Simulation summary

Compound; Space group; Case; Method; Electronic specific heat coefficient [mJ/(mol K²)]; experiment
HfPtPdCu; I-4m2; -; PBEsol+DMFT; 3.508; -
Ti2SnN; P63/mmc; -; PBEsol+DMFT; 9.424; -
Ti₆Al₂O (0001) surface; P3̄m1, #164; 9.3 Å thick film; PBEsol+DMFT; 57.906; -
V4SiC2P; P-6m2; -; PBEsol+DMFT; 14.408; -
Co₃AlNi₄; P2/m, #10; -; PBEsol+DMFT; 99.68; -
VO₂(R) (VO2); -; +1.12% [110]/[001] shear strain; PBEsol+DMFT; 20.520; -
ordered TiP₀.₅Sb₀.₅; P6₃/mmc, #194; -; PBEsol+DMFT; 2.178; -
Ni₄N; Pm3̄m, #221; under biaxial strain of +1.2% in the (001) plane; PBEsol+DMFT; 28.260; -
ordered Zr₀.₅Hf₀.₅V₂; F4̄3m, #216; -; PBEsol+DMFT; 18.654; Zr0.5Hf0.5V2 (alloy, Laves phase, Fd-3m): Sommerfeld coefficient 84.9 mJ/(mol K²)
NbRh; P4/mmm, #123; under biaxial strain of -0.8% in the (100) plane; PBEsol+DMFT; 4.280; -
VRu₂MoN₄; P3̄m1, #164; -; PBEsol+DMFT; 19.984; -
MoIr₃Al₂; P4/mmm, #123; -; PBEsol+DMFT; 3.582; -